Compound; Symmetry; Theory; Result
Ba6RhIr; C2/m; r2SCAN+rVV10; "cohesive energy 3.51 eV/atom; ρ_calc 4.96 g/cm3; SOC-corrected formation energy -0.149 eV/atom"
Rb3Y3PuSe8; No. 166; r2SCAN+rVV10; "cohesive energy 4.66 eV/atom; ρ_calc 4.83 g/cm3; SOC-corrected formation energy -1.943 eV/atom"
Ba9Sr4Ca2; P-3m1; r2SCAN meta-GGA; "cohesive energy 1.98 eV/atom; ρ_calc 3.03 g/cm3"
Ba6RhP; No. 148; r2SCAN meta-GGA; "cohesive energy 3.06 eV/atom; ρ_calc 3.95 g/cm3"